First-principles data

* Mg2RhTe (Cmcm, No. 63): DFT-r2SCAN unscreened plasma energy of free electrons 3.91 eV, least unscreened plasma energy over polarisations 2.92 eV, lowest plasmon 14.83 eV, sunlight absorbed by an opaque piece 57 %, daylight through a 10 nm film 46 %, width of hyperbolic range 0.54 eV
* M'-YTaO4 (P2/c): HSE06+BSE binding energy of the lowest direct exciton 1.130 eV, energy of the lowest bright exciton 5.501 eV, refractive index at 589 nm with excitons 2.183
* As5Fe12 (R32, No. 155): DFT-r2SCAN magnetisation 1.51 T, spin polarisation at Fermi level -39 %
* As2Sc6SiTe3 (C2/m, No. 12): DFT-r2SCAN bulk modulus 77 GPa
* As3GeSi2 (C2/m, No. 12): r2SCAN+rVV10 shear modulus 23.3 GPa, Young's modulus 56.6 GPa, Poisson ratio 0.21, density 4.22 g/cm³, hydrostatic bulk modulus 22.1 GPa, universal anisotropy index 4.5
* In1.25Ga0.75O3 (R-3c), random alloy: DFT-r2SCAN formation energy -1.88 eV/atom
* (10-11) CrCuSe2 surface (R3m, No. 160), Se termination above Cr, from the bulk band edges: DFT-r2SCAN surface ionization energy 5.44 eV
* Co5NiPt4 (Pmmm, No. 47): DFT-r2SCAN elastic constant (C44) 123 GPa, elastic constant (C55) 32.9 GPa, elastic constant (C66) 125 GPa
* NpO12Pu3Rb4 (I4/mmm, No. 139): r2SCAN+U energy above hull 52 meV/atom, density 7.79 g/cm³
* I6KLiTe (P312, No. 149): r2SCAN+rVV10 energy above hull 55 meV/atom, cohesive energy 2.25 eV/atom, density 4.20 g/cm³, formation energy with spin-orbit coupling -0.713 eV/atom
* PdRh (I4_1/amd, No. 141): HISS density of states within about 0.2 eV of the Fermi level 0.885 states/eV per atom, mean Fermi velocity 4.468 10⁵ m/s
* Sn2SSe3 (P-3m1), on the lattice of Pt2SSe3: rVV10 lowest optical phonon at the zone centre (negative if imaginary) 62.22 cm⁻¹
* K2ReCl4F2 (I4/mmm): r2SCAN+rVV10 distance to the next valence band of its spin 0.08 eV
* Cl6KMgP (P312, No. 149), +1.2% biaxial strain in the (10-10) plane: DFT-r2SCAN lowest optical phonon at the zone centre (negative if imaginary) 39.84 cm⁻¹, mean electronic relative permittivity 3.066, long-wavelength refractive index (mean over directions) 1.751
* MoPtRuV (Pmmm, No. 47): DFT-r2SCAN volume 14.3 Å³/atom
* I4InLiO12 (P-1, No. 2), sheet, 1 layer: HSE06+D3 cleavage energy 0.47 J/m2
* LiN3Si2 (Cmc2_1, No. 36): DFT-r2SCAN shear modulus 132 GPa, Young's modulus 314 GPa
* Ca3SnSe4 (P4/mmm): DFT-r2SCAN formation energy -1.83 eV/atom
* CaZrSiGeO7 (P1), -0.8% biaxial strain in the (001) plane: rigid-ion Morse (force field) energy relative to the unstrained cell 1.303 meV/atom, mean in-plane stress, positive in tension -2.004 GPa
* Au2ScZr (P4/mmm, No. 123): DFT-r2SCAN wavelength (dip in reflectance) 480 nm, reflectance (dip in reflectance) 29 %
* SnTe4Y4 (C2/m, No. 12): HSE06+SOC undoped Seebeck coefficient (best conducting, 300 K) -26 μV/K, undoped Seebeck coefficient (best conducting, 600 K) -35 μV/K, undoped Seebeck coefficient (best conducting, 900 K) -34 μV/K, undoped Seebeck coefficient (second, 300 K) -44 μV/K, undoped Seebeck coefficient (second, 600 K) -59 μV/K, undoped Seebeck coefficient (second, 900 K) -67 μV/K
* CrCuMg30O32 (P4/mmm, No. 123): r2SCAN+U magnetisation 0.059 T
* CH5B9Br5Cs (P4/nmm, No. 129): r2SCAN and r2SCAN+rVV10 electronic permittivity 2.98, ionic permittivity 0.99, refractive index 1.73, birefringence 0.009, reflectance below the gap 0.071, electronic polarisability 34.6 Å³ per formula unit
* BeO (P4_2/mnm, No. 136): DFT-r2SCAN (remark: without LO-TO splitting) highest zone-center phonon frequency 989 cm-1; vs experimental value: BeO (bromellite, P63mc): highest zone-centre phonon 1097 cm⁻¹ (Raman)
* BrClO2Sb2 (P4mm, No. 99): r2SCAN+rVV10 shifted to the HSE06 gap theoretical onset above band gap 1.16 eV, onset of direct absorption at 10 per μm 3.98 eV, direct absorption at 589 nm 0.00 per μm, efficiency of an ideal solar cell 0.5 μm thick by direct absorption 0.7 %
* ordered Ba0.5Ca0.5S (P-3m1, No. 164): DFT-r2SCAN formation energy -2.39 eV/atom
* čejkaite (C3Na4O11U) (Cc, No. 9): DFT-HSE06 electronic permittivity 2.51, refractive index 1.59, birefringence 0.120, reflectance below the gap 0.051, electronic polarisability 19.1 Å³ per formula unit; vs experimental value: C3Na4O11U (phase not stated): refractive index 1.531 (at 589 nm, least principal value)
* AsPSnZn (R3m, No. 160): DFT-r2SCAN bulk modulus 62 GPa
* Mg2SnVO6 (P1): r2SCAN+U rms displacement at 298 K (V, a) 0.057 Å, rms displacement at 298 K (V, b) 0.057 Å, rms displacement at 298 K (V, c) 0.057 Å, rms displacement at 298 K (O, a) 0.068 Å, rms displacement at 298 K (O, b) 0.069 Å, rms displacement at 298 K (O, c) 0.072 Å
* Al4Ni2Sc5 (Pbam, No. 55): DFT-r2SCAN mean Bader basin volume (Sc) 11.8 Å³, mean Bader basin volume (Ni) 21.4 Å³, mean Bader basin volume (Al) 23.4 Å³
* GeHgLi2O4 (I-42m, No. 121): r2SCAN+rVV10 (remark: with spin-orbit coupling) energy above competing phases 41 meV/atom
* Nb2NiPt (P4/mmm, No. 123): DFT-PBEsol phonon-limited resistivity at 300 K 10.9 μΩ cm